First-principles data

| crystal | space group | theory | result |
|---|---|---|---|
| KBi2NbO6 | C2/m | PBE0 | cell volume (40 atoms) 649.9 Å³ |
| S8Sn3Zr | R-3m | GGA-PBEsol | unit cell volume (hexagonal axes) 832.8 Å³; number of formula units Z 3 |
| Pt6Rh5Ru | Immm | r2SCAN meta-GGA | unit cell volume 348.5 Å³; number of formula units Z 2 |
| I6Na2Pd | R-3 | optB88-vdW | cell volume V (hexagonal axes, Z = 3) 937.5 Å³ |
| In5P2Sb3 | R3m | r2SCAN meta-GGA | volume of the unit cell (hexagonal axes) 939.0 Å³; number of atoms in the cell 30 |
| Sc3Zr | P21/m | r2SCAN meta-GGA | volume of the unit cell 195.9 Å³; number of atoms in the cell 8 |
| HNaSn | P21/m | GGA-PBEsol | unit cell volume (Z = 2) 124.6 Å³ |
| CaN2Zr | Imma | PET-OMAD-S (machine-learned potential) | unit cell volume 409.9 Å³; number of atoms in the cell 32 |
| CuRuTa2 | Cmmm | GAM | volume of the conventional unit cell 124.8 Å³; number of atoms in the cell 8 |
| BaNbSbO6 | P312 | r2SCAN meta-GGA | unit-cell volume (Z = 1) 142.3 Å³ |
| CuZn2 | P4/nmm | OFR2 | cell volume (6 atoms) 77.67 Å³ |
| HfLi2O3 | Immm | r2SCAN meta-GGA | unit cell volume 118.0 Å³; number of formula units Z 2; volume per atom 9.830 Å³ |
| cubic antiperovskite ILi3O | - | OFR2 | cell volume 68.10 Å³; number of atoms in the cell 5; volume per atom 13.62 Å³ |
| CaCuO2 | P4/mmm | rMS-RPBEl | volume of the conventional unit cell (Z = 1) 48.88 Å³; volume per atom 12.22 Å³ |
| AgCdMgSc3 | I4/mmm | MACE-MPA-0 (machine-learned potential) | cell volume V 522.4 Å³; number of formula units Z 4 |
| NiSe6SnY2 | Pbcn | r²SCAN+rVV10 | volume of the unit cell 900.0 Å³; number of atoms in the cell 40 |